PBEsol gives tetragonal Ir₂NiCuAl₂ (space group P4mm, No. 99) (-3.6% uniaxial strain along [110], other dimensions held) a theoretical band gap E_g of 0.00 eV.
r2SCAN predicts that tetragonal tungsten bronze Ba₃TiNb₄O₁₅ has a theoretical band gap E_g of 2.87 eV.
HSE06 gives orthorhombic AgScUSe₄ (space group Imma, No. 74) a theoretical band gap E_g of 1.75 eV.
HSE06 predicts that hexagonal BaMnH₉ (space group P6₃/mmc, No. 194) has a theoretical band gap E_g of 4.32 eV.